Compound & Symmetry & System & Method & Result \\
\hline
ordered Ba$_{0.75}$Sr$_{0.25}$O & Amm2, no. 38 & - & diffusion Monte Carlo on cohesion (with LDA's fixed nodes, against r2SCAN) & diffusion Monte Carlo correction to the cohesive energy -0.17 eV atom⁻¹ \\
TlVO$_{2}$F$_{2}$ & P2$_{1}$/m, no. 11 & - & r2SCAN shifted to the HSE06 gap & principal refractive index at 589 nm (32° from a) 1.92; n(589 nm) at 48° from c 2.13; refractive index n$_{b}$ at 589 nm 2.39 \\
BaBiMgF$_{7}$ & P2$_{1}$/c, no. 14 & - & r2SCAN meta-GGA & modulus of rigidity 21.6 GPa; elastic modulus 56.5 GPa; Poisson coefficient 0.31; density ρ 5.71 g/cm3; inverse volume compressibility 45.0 GPa; A$_{U}$ 1.3 \\
TiGeSi & C2/c, no. 15 & temp. 600 K & r2SCAN meta-GGA & median phonon mean free path for heat conduction 15 nm; median group speed of heat-conducting phonon modes 3.4 km s⁻¹; median lifetime of the phonons responsible for heat conduction 4.0 ps \\